First-principles data

According to GGA-PBE, Fe₃Co₂Ni (No. 123) has a cell volume V (6 atoms) of 69.34 Å³.

According to r²SCAN, LaNiSi₂ (No. 166) has a cell volume V (hexagonal axes) of 218.8 Å³ and a number of atoms in the cell of 12.

At the WC level, NaKNb₂O₆ (No. 146) shows a cell volume V (hexagonal axes) of 379.8 Å³, a number of formula units Z of 3 and a volume per atom of 12.66 Å³.

At the r2SCAN+rVV10 level, UCuSb₂ (No. 11) shows a cell volume V (Z = 2) of 183.7 Å³.

According to r2SCAN+rVV10, Zr3C2Te (P63/mmc) has a cell volume V of 195.5 Å³ and a number of atoms in the cell of 12.

According to GGA-PBE, HoCo₄Pb₆ (No. 121) has a cell volume V of 468.4 Å³ and a number of formula units Z of 2.

According to r²SCAN, RbK₄AuP₂ (No. 166) has a cell volume V (hexagonal axes, 24 atoms) of 733.8 Å³.

At the GGA-PBEsol level, MgY₂ (No. 155) shows a cell volume V (hexagonal axes, 18 atoms) of 507.8 Å³ and a volume per atom of 28.21 Å³.